revTPSS gives In3AsS2 (Immm) (remark: doubtful: it includes the strain energy of another functional's geometry) a ΔHf of -0.4 eV atom⁻¹. r²SCAN+rVV10 predicts that K3ScCl6 (R-3) has a K 3p PDOS per atom integrated over occupied states of 6.0, an occupied K 3p band center relative to the valence band maximum of -10.93 eV, a Sc 3d PDOS per atom integrated over occupied states of 1.5, a Cl 3p PDOS per atom integrated over occupied states of 5.6 and an occupied Cl 3p band center relative to the valence band maximum of -0.92 eV. DFT-HSE06 gives tetragonal diplatinum silicide (biaxial ε∥ = -2.4%, (100) plane) (remark: without LO-TO splitting) a highest optical phonon frequency at Γ of 364 1/cm. DFT-r2SCAN gives Nb4Ru7Ge6 (Im-3m, No. 229) a NN Ru–Ge separation of 2.47 Å and a NN Nb–Ru separation of 2.83 Å. r²SCAN with spin–orbit coupling gives p-type conduction in ordered SbTe0.5S2.5 (Cmcm, No. 63) (remark: The undoped crystal's own electrons and holes change the coefficient by 10 μV/K or more up to 10¹⁹ per cm³ at 600 K and up to 10²⁰ at 900 K, and the second set's often at heavier doping and lower temperature too. Those values, of which some even have their sign reversed, hang on the gap, and on giving electrons and holes the same relaxation time. r2SCAN usually makes a gap too narrow) a largest ratio of power factor to scattering time at 300 K of 21 ×10¹⁰ W/(m K² s), a largest ratio of power factor to scattering time at 600 K of 35 ×10¹⁰ W/(m K² s) and a largest ratio of power factor to scattering time at 900 K of 46 ×10¹⁰ W/(m K² s). rVV10 gives H2AsPZrO6 (P3, No. 143) a Hill-averaged shear modulus GH of 25.97 GPa, a Young's modulus (Voigt–Reuss–Hill average) of 60.90 GPa, a highest Γ-point phonon frequency of the simulation cell of 2486 1/cm, a formation energy referenced to the P-3 phases of H2P2ZrO6 and H2As2ZrO6 of 5.077 meV/atom and a Poisson's ratio νH in the Hill approximation of 0.172. r²SCAN+rVV10 predicts that CH3N2ORb (Pbca, No. 61) has an elastic stiffness constant C44 of 14.0 GPa, an elastic stiffness constant C55 of 14.6 GPa and an elastic stiffness constant C66 of 16.8 GPa. r²SCAN with HSE06 band edges gives Zr on Bi's site in BiPO4 (P21/m) a zero-phonon line (ZPL) for hole capture at q = 0 of 3.49 eV, a dFC (hole capture, initial charge state 0) of 1.63 eV, a ⟨ħω⟩ (h⁺ capture, initial q = 0) of 39 meV, a classical barrier height Eb for nonradiative h⁺ capture at q = 0 of 0.53 eV, an emission maximum assuming radiative hole capture by a center of charge 0 of 1.85 eV and a PL band width W(300 K) for hole capture by the 0 state of 0.74 eV. DFT-r2SCAN gives CsBi(SeO4)2 (R-3, No. 148) a Se 4p PDOS per atom integrated over occupied states of 1.4, an occupied Se 4p band center relative to the valence band maximum of -5.42 eV, an O 2p PDOS per atom integrated over occupied states of 4.9 and an occupied O 2p band center relative to the valence band maximum of -2.38 eV. rev-vdW-DF2 gives a sheet of HfMo2O8 (P-3m1) (2 layers) a cleavage energy of 0.4 J/m2. PET-OMAD-S (machine-learned potential) gives Ga4Al3As3Sb4 (R3m, No. 160) a Hill-averaged shear modulus GH of 30.26 GPa, a Young's modulus (Voigt–Reuss–Hill average) of 76.58 GPa, an elastic constant C11 of 99.01 GPa, an elastic constant C12 of 33.34 GPa, an elastic constant C13 of 29.16 GPa and an elastic constant C33 of 108.6 GPa. DFT (LDA) gives Hf3BN2 (Immm) (-2.25% biaxial strain in the (001) plane, other dimensions held) a DOS within ~0.2 eV of EF of 0.245 states/eV per atom. r²SCAN with spin–orbit coupling predicts that conduction electrons in CuIn5Se4S4 (P-42m, No. 111) (remark: The undoped crystal's own electrons and holes change the coefficient by 10 μV/K or more up to 10¹⁸ per cm³ at 900 K, and the second set's often at heavier doping and lower temperature too. Those values hang on the gap, and on giving electrons and holes the same relaxation time. r2SCAN usually makes a gap too narrow. HSE06 gives these bands a gap of 1.34 eV) has a Seebeck coefficient S at T = 300 K and doping concentration 1e+18 cm⁻³ of -253 uV/K, a Seebeck coefficient S at T = 300 K and doping concentration 1e+19 cm⁻³ of -96 uV/K and a Seebeck coefficient S at T = 300 K and doping concentration 1e+20 cm⁻³ of -28 uV/K. MACE-MPA-0 (machine-learned potential) predicts that Ta4VPd (Amm2, No. 38) has a bulk modulus B0 of 196 GPa. DFT-r2SCAN predicts that Zn4In2O7 (P63/mmc) has an electron effective mass for density of states calculations of 0.21 m_0, an effective DOS Nc (T = 300 K) of 2.5e+18 cm⁻³, an energy offset of the second conduction band from the first of 0.13 eV, a hole mass of 3.7 m_0, a mh* (DOS) of 5.6 m_0 and an effective density of states at the valence band edge at 300 K of 3.3e+20 cm⁻³. DFT (LDA) gives C14 ZrMn2 (P6_3/mmc, No. 194) (ferromagnetically ordered) a volume of 13 Å³/atom. DFT-r2SCAN gives Ir2CrGe (I4/mmm, No. 139) a Ge 4p PDOS per atom integrated over occupied states of 2.9 and a centre of gravity of the occupied Ge 4p states with respect to the Fermi energy of -5.31 eV. r²SCAN+U predicts that the (11-2) surface of La2MgMnO6 (P21/c) has a surface ionisation energy of 6.2 eV. DFT-r2SCAN predicts that Ba2RhZn3 (Fmmm, No. 69) has a ρλ along the worst axis of 27.7 ×10⁻¹⁶ Ω m². DFT-r2SCAN predicts that Ti3InC (Cmcm, No. 63) has a C 2p PDOS per atom integrated over occupied states of 3.4 and a centre of gravity of the occupied C 2p states with respect to the Fermi energy of -3.53 eV. r²SCAN with spin–orbit coupling gives C12H18N4O2 (C2/c, No. 15) a spin splitting ΔEVB of 0.00 meV, an α (VB spin splitting) of 0.00 eV Å, a conduction-band spin splitting Δc of 0.00 meV and a spin-splitting strength α in the conduction band of 0.00 eV Å. DFT-r2SCAN gives AuGaZrO4 (P-1, No. 2) a volume of 13 Å³/atom. Meep, on r²SCAN gives NbVP (Pnma, No. 62) a wire-grid polarizer extinction ratio at 193 nm of 27.3 dB and a TM transmittance of the wire-grid polarizer at 193 nm of 29 %. DFT-r2SCAN gives ordered TiGe0.25Si1.75 (I2_12_12_1, No. 24) (remark: without LO-TO splitting) a highest optical phonon frequency at Γ of 428 1/cm.